According to r2SCAN, YRh2GeSi (P4/nmm) has a cell volume V (Z = 2) of 168.0 Å³.
According to PBEsol, trigonal ordered Mg0.5Cd0.5Se (P3m1, No. 156) has a volume of the conventional unit cell (4 atoms) of 108.3 Å³.
According to PBEsol, tetragonal PbPd2Y2 (P4/mbm, No. 127) has a conventional cell volume of 217.9 Å³ and a number of formula units Z of 2.
According to r2SCAN, tetragonal Sn6Pd4Ca (I-42m, No. 121) has a cell volume (22 atoms) of 497.4 Å³ and a volume per atom of 22.61 Å³.
According to PET-OMat-S (machine-learned potential), CaCu2Si (R-3m) has a volume of the unit cell (hexagonal axes, 12 atoms) of 216.2 Å³.
According to r2SCAN+rVV10, rhombohedral AcLa3Na4Se8 (R-3m, No. 166) has a unit-cell volume (hexagonal axes) of 1370 Å³ and a number of formula units Z of 3.
According to PBEsol, hcp Zn (P63/mmc) (remark: doubtful) has a unit cell volume (2 atoms) of 28.33 Å³.
At the PBE level, ThTaN3 (Pnma) shows a cell volume (20 atoms) of 264.6 Å³.